{"formula": "Ba2 Ge1 Se4", "sg": "P21/m", "case": "(010) face, outermost layer Se, subsurface Ba2GeSe2", "xc": "r2SCAN+rVV10", "outer atoms move out from slab middle (Se) [Å]": -0.08}
{"formula": "Al4 Au1 La2 Pd3", "sg": "P-4m2", "xc": "r2SCAN", "resistivity times mean free path along worst axis [×10⁻¹⁶ Ω m²]": 26.9}
{"formula": "C13H13N3O6", "sg": "P-1", "xc": "r2SCAN+rVV10 shifted to the HSE06 gap", "refractive index at 589 nm (at 33° from c)": 1.60, "refractive index at 589 nm (at 35° from b)": 1.84, "refractive index at 589 nm (at 35° from a)": 1.92}
{"formula": "Cu1 F8 Na1 Tl2", "sg": "P-1", "xc": "r2SCAN+U", "magnetic moment [μB/atom]": 0.0}
{"formula": "cubic manganese hexafluorozirconate", "sg": "Fm-3m", "xc": "r2SCAN+U", "electron effective mass [m_e]": 11.00}
{"formula": "Cu1 Ga1 O3 S1 Sr2", "sg": "P4/nmm", "case": "n-type carriers", "xc": "r2SCAN + spin-orbit coupling", "Seebeck coefficient at 600 K (doping 1e+18 per cm³) [μV/K]": -437, "Seebeck coefficient at 600 K (doping 1e+19 per cm³) [μV/K]": -244, "Seebeck coefficient at 600 K (doping 1e+20 per cm³) [μV/K]": -85}
{"formula": "C4 Si1 Ta2 V1", "sg": "P3m1", "case": "on the lattice of Ta2NbSiC4", "xc": "r2SCAN", "lowest optical phonon at the zone centre (negative if imaginary) [cm⁻¹]": 75.24}
{"formula": "C2 Ta1 Zr1", "sg": "P4/mmm", "xc": "r2SCAN", "mean Bader charge (Zr) [e]": 1.99, "mean Bader charge (Ta) [e]": 1.99, "mean Bader charge (C) [e]": -1.99}
{"formula": "B2 C1 Se1", "sg": "I-42d", "case": "on the lattice of B2CS", "xc": "HSE06", "calculated smallest direct gap [eV]": 1.513, "hole mass (harmonic mean over directions) [m_e]": 0.323}
{"formula": "CrMnB3", "sg": "Cmcm", "case": "(010) surface", "xc": "r2SCAN", "remark": "on (010), next to Mn", "energy of H2O's fragments side by side in r2SCAN [eV]": -0.73}
{"formula": "In2 Mg1 Sr1 Zn1", "sg": "I4mm", "xc": "r2SCAN", "resistivity times mean free path along worst axis [×10⁻¹⁶ Ω m²]": 17.2}
{"formula": "Ag5Cd2", "sg": "P-1", "xc": "PET-MAD-S 1.6 (machine-learned potential)", "volume [Å³/atom]": 18}
{"formula": "Ge1 Si1 Ti1", "sg": "C2/c", "case": "at 300 K", "xc": "r2SCAN", "frequency below which heat is carried (50%) [cm-1]": 84, "frequency below which heat is carried (90%) [cm-1]": 236}
{"formula": "TiCu9", "sg": "C2/m", "xc": "r2SCAN", "absorption of a small sphere in water (400 to 700 nm) [μm²/μm³]": 13, "absorption of a small sphere in water (700 to 1350 nm) [μm²/μm³]": 3.9}
{"formula": "palladous bromide", "sg": "C2/c", "case": "n-type carriers", "xc": "r2SCAN + spin-orbit coupling", "remark": "The undoped crystal's own electrons and holes change the coefficient by 10 μV/K or more up to 10¹⁹ per cm³ at 900 K, and the second set's often at heavier doping and lower temperature too. Those values hang on the gap, and on giving electrons and holes the same relaxation time. r2SCAN usually makes a gap too narrow. HSE06 gives these bands a gap of 1.84 eV", "highest power factor over relaxation time (300 K) [×10¹⁰ W/(m K² s)]": 11, "highest power factor over relaxation time (600 K) [×10¹⁰ W/(m K² s)]": 33, "highest power factor over relaxation time (900 K) [×10¹⁰ W/(m K² s)]": 52}
{"formula": "AuCrS4", "sg": "P2/m", "xc": "r2SCAN", "energy above hull [meV/atom]": 53, "cohesive energy [eV/atom]": 3.57, "density [g/cm³]": 5.35, "formation energy with spin-orbit coupling [eV/atom]": -0.460}
{"formula": "Mg3 N6 Sc2 Ta1", "sg": "C2/m", "xc": "r2SCAN", "resistivity times mean free path along worst axis [×10⁻¹⁶ Ω m²]": 28.9}
{"formula": "NiTa/a-Al2O3 interface", "xc": "r2SCAN with HSE06 band edges", "remark": "a learned potential made the glass; doubtful", "hole barrier [eV]": 4.393}
{"formula": "Bi1 Ga2 Sn2", "sg": "P4/mbm", "xc": "r2SCAN+rVV10", "resistivity times mean free path along worst axis [×10⁻¹⁶ Ω m²]": 12.9}
{"formula": "Cr1 Mo4", "sg": "P-1", "xc": "PBEsol+DMFT", "largest lasting moment of a d shell in the paramagnet [μB]": 0.250, "largest instantaneous moment of a d shell [μB]": 1.978, "mass enhancement of the quasiparticles": 1.174}
{"formula": "Cu3Ag3Al2", "sg": "P-62m", "xc": "PET-OMAD-S (machine-learned potential)", "lowest optical phonon at the zone centre (negative if imaginary) [cm⁻¹]": 49.00}
{"formula": "Cs3 Cu20 Te13", "sg": "Fm-3", "xc": "r2SCAN", "remark": "metallic, and in good metals electrons carry most of the heat", "bulk over shear modulus": 3.03, "longitudinal sound speed [km/s]": 3.39, "transverse sound speed [km/s]": 1.62, "mean sound speed [km/s]": 1.82, "Debye temperature [K]": 192, "minimum lattice thermal conductivity [W/(m K)]": 0.46}
{"formula": "molybdenum(V) fluoride", "sg": "C2/m", "xc": "r2SCAN+U+rVV10", "bulk modulus [GPa]": 33}
{"formula": "C4 Hf1 In4", "sg": "P-3m1", "xc": "r2SCAN, with independent particles", "film's extinction coefficient k at 365 nm": 1.84, "film's refractive index n at 365 nm": 3.46}
{"formula": "Fm-3m HfO2(111) on top of Imma Zn2SnO4(101) [spinel (111)]", "xc": "r2SCAN+rVV10", "work of separation [J/m²]": 0.897, "shortest distance across [Å]": 1.86, "interface dipole [eV]": -0.721}
{"formula": "Ba1 Cu2 P2 Sn1", "sg": "P-3m1", "xc": "HSE06", "density of states within about 0.2 eV of the Fermi level [states/eV per atom]": 0.156}
{"formula": "TiIr4", "sg": "C2/m", "case": "no spin", "xc": "r2SCAN", "density [g/cm³]": 18.85, "cohesive energy [eV/atom]": 7.11, "states at Fermi level [per eV per atom]": 0.817}
{"formula": "Rb2 S9 Sc6", "sg": "P-31m", "xc": "r2SCAN", "surface energy of the lowest termination of the easiest face [J/m²]": 0.32}
{"formula": "Co6 La12 Zn1", "sg": "Im-3", "xc": "r2SCAN", "states at the Fermi level per eV per atom of its element (La 5d)": 0.71, "states at the Fermi level per eV per atom of its element (La 4f)": 0.078, "states at the Fermi level per eV per atom of its element (Co 3d)": 0.66, "states at the Fermi level per eV per atom of its element (Zn 3d)": 0.004}
{"formula": "Mg2CdS3", "sg": "Fdd2", "case": "(010) surface, 18.1 Å film", "xc": "PBEsol", "calculated band gap [eV]": 2.5}
{"formula": "Ca1 In1 P1", "sg": "P3m1", "xc": "r2SCAN+rVV10", "volume [Å³/atom]": 26}
{"formula": "Nb1 Pd4 Pt4", "sg": "I4/mmm", "xc": "r2SCAN", "interband ε2 (3 eV)": 19, "interband ε2 (5 eV)": 5.8}